Ti₂RhCu₂Ge₂Si₂ (space group Cmce) was studied in DFT (r2SCAN), where its total spin moment equals 0.00 μB/formula unit.